Computed values

Task: estimate the r²SCAN+rVV10 result for Cl1 O4 Ta1 [P1, triclinic].
Answer: net magnetic moment 0.00 μB/formula unit

Q: What does r2SCAN give for URuSb [P-62m]?
A: The net magnetic moment is 2.2 μB per formula unit.

Q: What does r²SCAN+rVV10 give for Cd3 S1 Se2 [P3m1, trigonal]?
A: The magnetic moment is 0.00 μB/formula unit.

Q: What does B3LYP give for gadolinium aluminate perovskite [Pnma, orthorhombic] (remark: in its own antiferromagnetic order)?
A: The magnetic moment is 0.00 μB/formula unit.